DFT results

In2SnTe4 [#82], conduction-band electrons; r²SCAN + SOC (remark: The undoped crystal's own electrons and holes change the coefficient by 10 μV/K or more up to 10¹⁸ per cm³ at 600 K and up to 10¹⁹ at 900 K, and the second set's often at heavier doping and lower temperature too. Those values hang on the gap, and on giving electrons and holes the same relaxation time. r2SCAN usually makes a gap too narrow. HSE06 gives these bands a gap of 0.66 eV); thermoelectric power at 900 K and a carrier density of 1e+18 cm⁻³: -55 uV/K; thermoelectric power at 900 K and a carrier density of 1e+19 cm⁻³: -191 uV/K; thermoelectric power at 900 K and a carrier density of 1e+20 cm⁻³: -164 uV/K; thermoelectric power at 900 K and a carrier density of 1e+21 cm⁻³: -108 uV/K
ZnScRhO4 [#74], hole-type charge carriers; r²SCAN + SOC (remark: The undoped crystal's own electrons and holes change the coefficient by 10 μV/K or more up to 10¹⁸ per cm³ at 900 K, and the second set's often at heavier doping and lower temperature too. Those values hang on the gap, and on giving electrons and holes the same relaxation time. r2SCAN usually makes a gap too narrow. HSE06 gives these bands a gap of 2.66 eV); thermoelectric power at 900 K and a carrier density of 1e+18 cm⁻³: 684 uV/K; thermoelectric power at 900 K and a carrier density of 1e+19 cm⁻³: 575 uV/K; thermoelectric power at 900 K and a carrier density of 1e+20 cm⁻³: 379 uV/K; thermoelectric power at 900 K and a carrier density of 1e+21 cm⁻³: 194 uV/K